Simulation summary

formula & symmetry & method & modulus of elasticity in shear [GPa] & Young's modulus [GPa] \\
\hline
Co2MnIn & Fm-3m & DFT (r2SCAN) & 73 & 183 \\
AlNa$_{2}$O$_{2}$Sc$_{5}$Sn$_{2}$ & I4/mmm & DFT (r2SCAN) & 32 & 79 \\